With r2SCAN meta-GGA, we obtain for orthorhombic NbFeAl (space group Amm2) a number of electrons in occupied 4d states per Nb atom of 4.3, a mean energy of the filled niobium 4d states measured from the Fermi level of -1.98 eV, a number of electrons in occupied 3d states per Fe atom of 6.7, a mean energy of the filled iron 3d states measured from the Fermi level of -2.57 eV, a number of electrons in occupied 3p states per Al atom of 2.4 and a mean energy of the filled aluminum 3p states measured from the Fermi level of -3.38 eV.
With r²SCAN+U, we obtain for monoclinic LaMnF5 (space group C2/c) a number of electrons in occupied 2p states per F atom of 5.6 and a fluorine 2p band centre (filled states only, valence band top at zero) of -4.23 eV.
With r²SCAN+rVV10, we obtain for C12H20Cl2CuN4O12 (space group P-1) a number of electrons in occupied 2p states per C atom of 2.7, a carbon 2p band centre (filled states only, valence band top at zero) of -5.53 eV, a number of electrons in occupied 2p states per O atom of 4.5, an oxygen 2p band centre (filled states only, valence band top at zero) of -3.99 eV, a number of electrons in occupied 3p states per Cl atom of 1.4 and a chlorine 3p band centre (filled states only, valence band top at zero) of -8.25 eV.
With r²SCAN+rVV10, we obtain for tetragonal NaLi2TaSe4 (space group P-42m) a number of electrons in occupied 5d states per Ta atom of 3.8, a number of electrons in occupied 4p states per Se atom of 4.8 and a selenium 4p band centre (filled states only, valence band top at zero) of -1.35 eV.
Calculations on La2NiPt4As3 (space group P-4m2) with r2SCAN meta-GGA yield a number of electrons in occupied 5d states per Pt atom of 8.9, a mean energy of the filled platinum 5d states measured from the Fermi level of -3.79 eV, a number of electrons in occupied 4s states per As atom of 1.6, a mean energy of the filled arsenic 4s states measured from the Fermi level of -12.15 eV, a number of electrons in occupied 4p states per As atom of 3.5 and a mean energy of the filled arsenic 4p states measured from the Fermi level of -4.61 eV.
Calculations on monoclinic CuZnF5 (space group P21/c) with r2SCAN meta-GGA yield a number of electrons in occupied 3d states per Cu atom of 8.7, a copper 3d band centre (filled states only, valence band top at zero) of -3.44 eV, a number of electrons in occupied 3d states per Zn atom of 9.9, a zinc 3d band centre (filled states only, valence band top at zero) of -3.12 eV, a number of electrons in occupied 2p states per F atom of 5.7 and a fluorine 2p band centre (filled states only, valence band top at zero) of -2.44 eV.
Calculations on orthorhombic TiNbMo (space group Fmm2) with r2SCAN meta-GGA yield a number of electrons in occupied 3d states per Ti atom of 2.8, a mean energy of the filled titanium 3d states measured from the Fermi level of -1.24 eV, a number of electrons in occupied 4d states per Nb atom of 4.3, a mean energy of the filled niobium 4d states measured from the Fermi level of -1.85 eV, a number of electrons in occupied 4d states per Mo atom of 5.3 and a mean energy of the filled molybdenum 4d states measured from the Fermi level of -2.13 eV.
Calculations on monoclinic C20H17N3 (space group P21) with r²SCAN+rVV10 yield a number of electrons in occupied 2p states per C atom of 2.8, a carbon 2p band centre (filled states only, valence band top at zero) of -5.31 eV, a number of electrons in occupied 1s states per H atom of 0.7, a hydrogen 1s band centre (filled states only, valence band top at zero) of -5.68 eV, a number of electrons in occupied 2p states per N atom of 3.4 and a nitrogen 2p band centre (filled states only, valence band top at zero) of -4.36 eV.
With r2SCAN meta-GGA, we obtain for rhombohedral Ba2Pt6BAs (space group R-3m) a number of electrons in occupied 5p states per Ba atom of 6.0, a mean energy of the filled barium 5p states measured from the Fermi level of -13.23 eV, a number of electrons in occupied 5d states per Pt atom of 9.0, a mean energy of the filled platinum 5d states measured from the Fermi level of -3.23 eV, a number of electrons in occupied 2p states per B atom of 2.7 and a mean energy of the filled boron 2p states measured from the Fermi level of -4.42 eV.
With r²SCAN+U, we obtain for tetragonal CdAlCrO4 (space group P4122) a number of electrons in occupied 4d states per Cd atom of 9.9, a cadmium 4d band centre (filled states only, valence band top at zero) of -6.78 eV, a number of electrons in occupied 3p states per Al atom of 0.6, an aluminum 3p band centre (filled states only, valence band top at zero) of -4.30 eV, a number of electrons in occupied 3d states per Cr atom of 4.1 and a chromium 3d band centre (filled states only, valence band top at zero) of -1.78 eV.
With r²SCAN+rVV10, we obtain for cubic Ba6Sn2NS (space group Fm-3m) a number of electrons in occupied 5p states per Ba atom of 6.0, a mean energy of the filled barium 5p states measured from the Fermi level of -13.47 eV, a number of electrons in occupied 5s states per Sn atom of 1.8, a mean energy of the filled tin 5s states measured from the Fermi level of -5.84 eV, a number of electrons in occupied 5p states per Sn atom of 4.0 and a mean energy of the filled tin 5p states measured from the Fermi level of -0.41 eV.
Calculations on hexagonal KLuPo2 (space group P63/mmc) with r²SCAN+rVV10 yield a number of electrons in occupied 3p states per K atom of 6.0, a potassium 3p band centre (filled states only, valence band top at zero) of -14.50 eV, a number of electrons in occupied 5d states per Lu atom of 1.8, a lutetium 5d band centre (filled states only, valence band top at zero) of -2.72 eV, a number of electrons in occupied 4f states per Lu atom of 14 and a lutetium 4f band centre (filled states only, valence band top at zero) of -5.39 eV.
With r2SCAN meta-GGA, we obtain for tetragonal UIrGa5 (space group P4/mmm) a number of electrons in occupied 6d states per U atom of 3.2, a mean energy of the filled uranium 6d states measured from the Fermi level of -3.46 eV, a number of electrons in occupied 5f states per U atom of 3.0, a mean energy of the filled uranium 5f states measured from the Fermi level of -0.79 eV, a number of electrons in occupied 5d states per Ir atom of 8.0 and a mean energy of the filled iridium 5d states measured from the Fermi level of -3.38 eV.
Calculations on AgTiF6 (space group P-1) with r2SCAN meta-GGA yield a number of electrons in occupied 4d states per Ag atom of 9.2, a silver 4d band centre (filled states only, valence band top at zero) of -2.10 eV, a number of electrons in occupied 3d states per Ti atom of 1.7, a titanium 3d band centre (filled states only, valence band top at zero) of -3.94 eV, a number of electrons in occupied 2p states per F atom of 5.5 and a fluorine 2p band centre (filled states only, valence band top at zero) of -2.94 eV.
Calculations on monoclinic Ba4U3O10 (space group C2) with r²SCAN+U yield a number of electrons in occupied 2p states per O atom of 4.9 and an oxygen 2p band centre (filled states only, valence band top at zero) of -4.64 eV.
Calculations on C13H17ClN2O3S (space group P-1) with r²SCAN+rVV10 yield a number of electrons in occupied 2p states per C atom of 2.6, a carbon 2p band centre (filled states only, valence band top at zero) of -5.85 eV, a number of electrons in occupied 1s states per H atom of 0.6, a hydrogen 1s band centre (filled states only, valence band top at zero) of -6.21 eV, a number of electrons in occupied 2p states per O atom of 4.3 and an oxygen 2p band centre (filled states only, valence band top at zero) of -4.84 eV.
Calculations on cubic MnCoCuZn (space group F-43m) with r2SCAN meta-GGA yield a number of electrons in occupied 3d states per Zn atom of 10 and a mean energy of the filled zinc 3d states measured from the Fermi level of -7.37 eV.
With r2SCAN meta-GGA, we obtain for orthorhombic RhPt2 (space group Immm) a number of electrons in occupied 4d states per Rh atom of 8.1, a mean energy of the filled rhodium 4d states measured from the Fermi level of -2.81 eV, a number of electrons in occupied 5d states per Pt atom of 8.9 and a mean energy of the filled platinum 5d states measured from the Fermi level of -3.57 eV.
Calculations on Fr3K(TeO3)2 (space group P-3m1) with r²SCAN+rVV10 yield a number of electrons in occupied 2p states per O atom of 5.1 and an oxygen 2p band centre (filled states only, valence band top at zero) of -1.50 eV.
Calculations on CrP3O9 (space group P-6c2) with r²SCAN+U yield a number of electrons in occupied 3d states per Cr atom of 4.0, a chromium 3d band centre (filled states only, valence band top at zero) of -2.01 eV, a number of electrons in occupied 3p states per P atom of 1.1, a phosphorus 3p band centre (filled states only, valence band top at zero) of -6.55 eV, a number of electrons in occupied 2p states per O atom of 5.0 and an oxygen 2p band centre (filled states only, valence band top at zero) of -3.74 eV.
With r2SCAN meta-GGA, we obtain for tetragonal Rh12IrPt3 (space group P4/mmm) a number of electrons in occupied 4d states per Rh atom of 8.1, a mean energy of the filled rhodium 4d states measured from the Fermi level of -3.07 eV, a number of electrons in occupied 5d states per Ir atom of 7.8, a mean energy of the filled iridium 5d states measured from the Fermi level of -3.72 eV, a number of electrons in occupied 5d states per Pt atom of 8.8 and a mean energy of the filled platinum 5d states measured from the Fermi level of -4.06 eV.
Calculations on monoclinic Ba3CaPa2N6 (space group C2/m) with r2SCAN meta-GGA yield a number of electrons in occupied 5p states per Ba atom of 5.9, a barium 5p band centre (filled states only, valence band top at zero) of -12.93 eV, a number of electrons in occupied 6d states per Pa atom of 2.1, a protactinium 6d band centre (filled states only, valence band top at zero) of -2.51 eV, a number of electrons in occupied 5f states per Pa atom of 1.6 and a protactinium 5f band centre (filled states only, valence band top at zero) of -1.40 eV.
Calculations on monoclinic Ba6Sb3P (space group P21/c) with r²SCAN+rVV10 yield a number of electrons in occupied 5p states per Ba atom of 6.0, a barium 5p band centre (filled states only, valence band top at zero) of -13.21 eV, a number of electrons in occupied 5s states per Sb atom of 1.8, an antimony 5s band centre (filled states only, valence band top at zero) of -7.47 eV, a number of electrons in occupied 5p states per Sb atom of 4.9 and an antimony 5p band centre (filled states only, valence band top at zero) of -0.64 eV.
With r2SCAN meta-GGA, we obtain for orthorhombic Y3Au (space group Cmcm) a number of electrons in occupied 4d states per Y atom of 2.0, a mean energy of the filled yttrium 4d states measured from the Fermi level of -1.33 eV, a number of electrons in occupied 5d states per Au atom of 9.5 and a mean energy of the filled gold 5d states measured from the Fermi level of -5.21 eV.